First-principles data

MnInCrS4 (Imma) was studied in r2SCAN, where its formation energy equals -1.0 eV per atom.
Within r2SCAN, P2 Sc1 Zr1 (P4/mmm) is found to have a formation energy of -1.6 eV per atom.
Within LDA, Se4 Sn1 Ti1 (C2/m) is found to have a formation energy of -0.7 eV per atom.
Within r2SCAN, LiH (lithium hydride) (P-6m2) is found to have a formation energy of -0.3 eV per atom. In the lab, LiH (cubic, Fm-3m) shows a formation enthalpy of -90 kJ/mol.
Within r2SCAN, Bi1 Nb1 S2 (R3m) is found to have a formation energy of -0.9 eV per atom.
Within r2SCAN, K3U4O13 (I4/mmm) is found to have a formation energy of -3.0 eV per atom.
Er1 Pt2 Si2 (P4/nmm) was studied in PBE, where its formation energy equals -1.1 eV per atom.
Within r2SCAN+U, Gd1 Na1 O4 Ti1 (Ama2) is found to have a formation energy of -3.1 eV per atom.
Within PBEsol, YAuZn (Pnma) is found to have a formation energy of -0.7 eV per atom.
Within r2SCAN, calcium dicarbide-III (C2/m) is found to have a formation energy of -0.1 eV per atom. In the lab, CaC2 (C11, I4/mmm) shows a formation enthalpy of -59.8 kJ/mol (298 K).
B2 Li3 O6 Sc1 (P2_1/c) was studied in r2SCAN, where its formation energy equals -2.8 eV per atom.
Within r2SCAN+rVV10, Cr1 P1 Se3 (P2_1/m) is found to have a formation energy of -0.4 eV per atom.
La1 Li1 O2 (P4/nmm) was studied in r2SCAN+rVV10, where its formation energy equals -2.8 eV per atom.
Within r2SCAN, Be4 Ni1 Ti1 (Cmmm) is found to have a formation energy of -0.3 eV per atom.
Within PBE, B1 Ir1 Lu1 Ni1 (P3_212) is found to have a formation energy of -0.7 eV per atom.
Li1 Y1 Zn2 (Fm-3m) was studied in PBEsol, where its formation energy equals -0.2 eV per atom.